Calculated properties

tetragonal Rb₂HgSnTe₄ (I4̄2m, #121); r²SCAN+rVV10; volume of the conventional unit cell (16 atoms) 576.3 Å³